## Y2C electride
r²SCAN+rVV10 results
total spin moment: 0.29 μB per formula unit

## tetragonal Tl2Ba2CaCu2O8 [I4/mmm]
r²SCAN+D3 results
remark: in its own antiferromagnetic order
total spin moment per formula unit: 0.00 μB

## tetragonal Ca3ScO3N [P4/mmm]
DFT (r2SCAN) results
magnetic moment per formula unit: 0.00 μB

## trigonal Tl4Ba3O5 [P-3m1]
r²SCAN+rVV10 results
net magnetic moment: 0.00 μB/formula unit

## triclinic NaBaAl3N4 [P-1]
hybrid DFT (HSE06) results
magnetic moment: 0.00 μB/formula unit

## orthorhombic CsZnFeSe3 [Ama2]
r²SCAN+rVV10 results
magnetic moment: 0.00 μB/formula unit

## Zr6RhAu5 [C2/m]
DFT (r2SCAN) results
net moment per formula unit: 0.00 μB

## Lu2AgNbO6 [R3]
hybrid DFT (HSE06) results
total magnetic moment: 0.00 μB per formula unit